Computed values

When hafnium(IV) chloride (HfCl4) in P2/c, No. 13 is calculated with PET-OMat-S+D3(BJ) (machine-learned potential), the volume of the unit cell (Z = 2) is 274.1 Å³.

We ran r2SCAN+rVV10 on Ba2HgO2Br2 in C2/m, No. 12 and found that its volume of the unit cell is 363.2 Å³ and its number of atoms in the cell is 14.

When LuYIn4Ga2 in Pmm2, No. 25 is calculated with SevenNet-0 (machine-learned potential), the volume of the unit cell (Z = 1) is 185.3 Å³.

We ran DFT (PBE) on Co2HfSi2 in I4/mmm, No. 139 and found that its volume of the unit cell (Z = 2) is 133.5 Å³ and its volume per atom is 13.35 Å³.

We ran r2SCAN+rVV10 on La2PdSe4 in I-42d, No. 122 and found that its volume of the unit cell is 717.4 Å³, its number of atoms in the cell is 28 and its volume per atom is 25.62 Å³.

When Ni4GaGe3 in P21/m is calculated with DFT (r2SCAN), the volume of the unit cell is 211.5 Å³ and the number of atoms in the cell is 16.

We ran GFN1-xTB (tight binding) on VTiCN in R3m, No. 160 and found that its volume of the unit cell (hexagonal axes, 12 atoms) is 105.0 Å³ and its volume per atom is 8.752 Å³.

When Na2CaPbO4 in P2/m is calculated with DFT (PBEsol), the volume of the unit cell is 107.3 Å³ and the number of atoms in the cell is 8.